First-principles data

formula	symmetry	theory	magnetic moment per atom [μB per atom]
β-Li3VO4	-	r²SCAN+rVV10	0.0
lutetium copper molybdenum oxide (LuCuMo2O8)	P-1, No. 2	DFT (r2SCAN)	0.0
GdNiBC	P4/nmm, No. 129	DFT (r2SCAN)	1.8
bismuth iridium selenide (BiIrSe)	R3, No. 146	r²SCAN+rVV10	0.0
Pt2SeS	P-4m2, No. 115	hybrid DFT (HSE06)	0.0
LaCI	C2/m, No. 12	DFT (r2SCAN)	0.0
intermetallic Co3NiPtCu	C2, No. 5	DFT (r2SCAN)	1.2
K2SnSe3	C2/m	DFT (r2SCAN)	0.0